Calculated properties

crystal & symmetry & functional & remark & energy of mixing from Si5Ge3Sn2 and Si5Ge3C2 in the Cm structure [meV/atom] \\
\hline
monoclinic C1 Ge3 Si5 Sn1 & No. 8 & GFN1-xTB (tight binding) & doubtful: it includes the strain energy of another functional's geometry & 124.5 \\